{"formula": "GaAl2P2As", "sg": "I-4m2", "xc": "rSCAN", "unit cell volume (Z = 2) [Å³]": 255.3}
{"formula": "Cd2Zn2SeTe3", "sg": "P-4m2", "xc": "PBEsol+D3(BJ)", "unit cell volume [Å³]": 225.4, "number of atoms in the cell": 8}
{"formula": "Lu2PdC3", "sg": "P4/nmm", "xc": "DFT (r2SCAN)", "unit cell volume (Z = 2) [Å³]": 173.5}
{"formula": "Cd3Hg3Se2S4", "sg": "Cm", "xc": "DFT (PBEsol)", "unit cell volume [Å³]": 627.1, "number of formula units Z": 2, "volume per atom [Å³]": 26.13}
{"formula": "zircon-type hafnium orthosilicate", "xc": "hybrid DFT (HSE06)", "unit cell volume [Å³]": 258.9, "number of formula units Z": 4, "volume per atom [Å³]": 10.79}
{"formula": "HfNb2Mo", "sg": "F-43m", "xc": "DFT (r2SCAN)", "unit cell volume [Å³]": 289.0, "number of formula units Z": 4}
{"formula": "KAgPCl6", "sg": "C2", "xc": "DFT (r2SCAN)", "unit cell volume (Z = 2) [Å³]": 496.1}
{"formula": "AgAuCuZn", "sg": "Pmmm", "xc": "SevenNet-l3i5 (machine-learned potential)", "unit cell volume [Å³]": 62.28, "number of atoms in the cell": 4}
{"formula": "TiNi (nickel titanium)", "sg": "P31m", "xc": "DFT (PBEsol)", "unit cell volume [Å³]": 235.4, "number of formula units Z": 9, "volume per atom [Å³]": 13.08}
{"formula": "K3SeO4H", "sg": "P-43m", "xc": "DFT (LDA)", "unit cell volume (Z = 1) [Å³]": 161.6}
{"formula": "Al6P2As3Sb", "sg": "Cm", "xc": "GFN1-xTB (tight binding)", "unit cell volume (Z = 2) [Å³]": 528.5}
{"formula": "Sc3SnB5", "sg": "P-6m2", "xc": "DFT (PBE)", "unit cell volume [Å³]": 221.9, "number of atoms in the cell": 18, "volume per atom [Å³]": 12.33}
{"formula": "NaLi2InF6", "sg": "R3", "xc": "DFT (r2SCAN)", "unit cell volume (hexagonal axes, 30 atoms) [Å³]": 343.0}
{"formula": "MnNi3N", "sg": "Pmmm", "xc": "r2SCAN+rVV10", "unit cell volume [Å³]": 51.95, "number of formula units Z": 1}
{"formula": "In3B2PAs4", "sg": "Imm2", "xc": "DFT (r2SCAN)", "unit cell volume [Å³]": 427.5, "number of formula units Z": 2, "volume per atom [Å³]": 21.37}
{"formula": "WGe2 (tungsten digermanide)", "sg": "P6_222", "xc": "MS0", "unit cell volume (Z = 3) [Å³]": 133.8, "volume per atom [Å³]": 14.86}
{"formula": "Sr2Cu2SbP", "sg": "P-6m2", "xc": "DFT (r2SCAN)", "unit cell volume (6 atoms) [Å³]": 141.0}
{"formula": "Sb9Te", "sg": "P-3m1", "xc": "r2SCAN+D4", "unit cell volume [Å³]": 1242, "number of atoms in the cell": 40}
{"formula": "MgPb2", "sg": "Pnma", "xc": "DFT (r2SCAN)", "unit cell volume [Å³]": 334.4, "number of atoms in the cell": 12}
{"formula": "TlIn(CN2)2", "sg": "R-3m", "xc": "r2SCAN+rVV10", "unit cell volume (hexagonal axes, 24 atoms) [Å³]": 351.1}
{"formula": "Sr2CaRuO6", "sg": "I4/m", "xc": "hybrid DFT (HSE06)", "unit cell volume [Å³]": 269.6, "number of atoms in the cell": 20}
{"formula": "Ni9IrPt2", "sg": "C2/m", "xc": "DFT (r2SCAN)", "unit cell volume (24 atoms) [Å³]": 283.0, "volume per atom [Å³]": 11.79}
{"formula": "W4As4IBr3", "sg": "Pm", "xc": "r2SCAN+D3(BJ)", "unit cell volume (12 atoms) [Å³]": 263.5, "volume per atom [Å³]": 21.96}
{"formula": "CoN", "sg": "F-43m", "xc": "SOGGA", "unit cell volume (Z = 4) [Å³]": 73.32}
{"formula": "Na3In2As3", "sg": "Pmmn", "xc": "DFT (r2SCAN)", "unit cell volume [Å³]": 404.6, "number of formula units Z": 2}
{"formula": "VPSe", "sg": "Immm", "xc": "hybrid DFT (HSE06)", "remark": "doubtful", "unit cell volume (12 atoms) [Å³]": 182.2, "volume per atom [Å³]": 15.18}
{"formula": "Mg2ZnCd3O6", "sg": "Cm", "xc": "DFT (r2SCAN)", "unit cell volume (24 atoms) [Å³]": 335.1}
{"formula": "Tc2Rh3", "sg": "R-3m", "xc": "DFT (r2SCAN)", "unit cell volume (hexagonal axes, Z = 3) [Å³]": 208.7}
{"formula": "moganite (silicon dioxide)", "xc": "Vashishta (force field)", "unit cell volume (36 atoms) [Å³]": 460.6}
{"formula": "NbAu5", "sg": "P2/m", "xc": "DFT (PBEsol)", "unit cell volume [Å³]": 102.9, "number of atoms in the cell": 6}
{"formula": "LaAg3O4", "sg": "Pm-3n", "xc": "TM", "unit cell volume (16 atoms) [Å³]": 228.1}
{"formula": "V13Mn2", "sg": "P-1", "xc": "DFT (r2SCAN)", "unit cell volume [Å³]": 192.9, "number of atoms in the cell": 15}